Computed values

Crystal, Space group, Case, Functional, Remark, Result
ScTaO4, "Pnc2, orthorhombic", Ta_Sc center, r2SCAN with HSE06 band edges, further charges may be stable, emission width at 300 K (hole capture at charge +1) 0.64 eV
La4Bi2S9, "Pnma, orthorhombic", "V_Bi center, Wyck. 4c, x/a = 0.43, y/b = 0.25, z/c = 0.44", r2SCAN+rVV10 with HSE06 band edges, further charges may be stable, emission width at 300 K (electron capture at charge -2) 0.37 eV
PdGeS3, "C2/m, monoclinic", Sb_Ge center, r2SCAN+rVV10 with HSE06 band edges, -, emission width at 300 K (hole capture at charge 0) 0.34 eV
Ra2In2O5, "Ima2, orthorhombic", "N_O center, 4b position, fractional coordinates 0.25, 0.65, 0.34", r2SCAN with HSE06 band edges, -, emission width at 300 K (hole capture at charge -1) 0.49 eV
In2TeO6, "P321, trigonal", "Mg_In center, Wyckoff 3f, x = 0.71, y = 0, z = 0.5", r2SCAN with HSE06 band edges, further charges may be stable, emission width at 300 K (electron capture at charge 0) 0.65 eV
CaMg(AsO4)F, C2/c, Mg vacancy, r2SCAN with HSE06 band edges, -, emission width at 300 K (electron capture at charge -1) 0.78 eV
Sr2Si2Se5, "P21/c, monoclinic", "As_Se center, atomic position 4e: 0.09, 0.08, 0.94", r2SCAN+rVV10 with HSE06 band edges, -, emission width at 300 K (electron capture at charge 0) 0.37 eV
SbO2F, "Cc, monoclinic", F_i center, r2SCAN with HSE06 band edges, further charges may be stable, emission width at 300 K (hole capture at charge -1) 0.53 eV
AgZnPS4, "Pna21, orthorhombic", "F_S center, 4a (0.17, 0.95, 0.85)", r2SCAN with HSE06 band edges, -, emission width at 300 K (electron capture at charge 0) 0.53 eV
Mg4TeSe2S, "P-4m2, tetragonal", "V_Mg center, Wyckoff position 2g (0, 0.5, 0.15)", r2SCAN+rVV10 with HSE06 band edges, -, emission width at 300 K (electron capture at charge -1) 0.34 eV
parawollastonite (CaSiO3), -, "C_O center, atomic position 4e: 0.27, 0.12, 0.39", r2SCAN with HSE06 band edges, -, emission width at 300 K (hole capture at charge -1) 0.75 eV
ScGeSbO6, P42nm, Mg on Sc's site, r2SCAN with HSE06 band edges, further charges may be stable, emission width at 300 K (electron capture at charge 0) 0.69 eV
CaY2ZrO6, "R3, rhombohedral", Al_Zr center, r2SCAN with HSE06 band edges, further charges may be stable, emission width at 300 K (electron capture at charge 0) 0.70 eV
MgAl2TiO6, "R3, rhombohedral", "F_O center, 9b position, fractional coordinates 0.06, 0.7, 0.28", r2SCAN with HSE06 band edges, further charges may be stable, emission width at 300 K (hole capture at charge 0) 0.72 eV
zeta-Nb2O5, -, "V_O center, on the 8f position with (x, y, z) = (0.11, 0.45, 0.97)", r2SCAN with HSE06 band edges, further charges may be stable, emission width at 300 K (hole capture at charge +1) 0.64 eV
body-centered tetragonal NbO2, "I41/a, tetragonal", "C_O center, on the 16f position with (x, y, z) = (0.01, 0.37, 0.99)", r2SCAN with HSE06 band edges, "further charges may be stable; The perfect crystal gains by a distortion that a defect or a carrier set off in another calculation, so it is probably unstable at 0 K, and these numbers are for the undistorted form", emission width at 300 K (hole capture at charge -1) 0.40 eV
InGa2Te3, "C2/m, monoclinic", "V_Te center, Wyckoff position 4i (0.47, 0, 0.68)", r2SCAN+rVV10 with HSE06 band edges, -, emission width at 300 K (hole capture at charge -1) 0.32 eV
BaMo3O10, "P21/c, monoclinic", "C_O center, atomic position 4e: 0.37, 0.12, 0.11", r2SCAN with HSE06 band edges, -, emission width at 300 K (hole capture at charge -2) 0.60 eV
Ba3InSe4Br, "I4/mcm, tetragonal", "K_Ba center, Wyckoff position 8h (0.15, 0.65, 0)", r2SCAN+rVV10 with HSE06 band edges, further charges may be stable, emission width at 300 K (electron capture at charge 0) 0.53 eV
TiSi2O6, "C2/c, monoclinic", Si_Ti center, r2SCAN with HSE06 band edges, -, emission width at 300 K (electron capture at charge +1) 0.86 eV
spinel ZnIn2O4, -, V_Zn center, r2SCAN with HSE06 band edges, -, emission width at 300 K (electron capture at charge -1) 0.54 eV
Ba3Al3As5, "R-3c, rhombohedral", "As_Al center, on the 36f position with (x, y, z) = (0.03, 0.48, 0.05)", r2SCAN+rVV10 with HSE06 band edges, -, emission width at 300 K (hole capture at charge -1) 0.37 eV
MgSnN2, "I-42d, tetragonal", C_N center, r2SCAN with HSE06 band edges, -, emission width at 300 K (hole capture at charge -1) 0.40 eV
KSb, "P21/c, monoclinic", "N_Sb center, atomic position 4e: 0.32, 0.6, 0.29", r2SCAN+rVV10 with HSE06 band edges, -, emission width at 300 K (electron capture at charge +1) 0.33 eV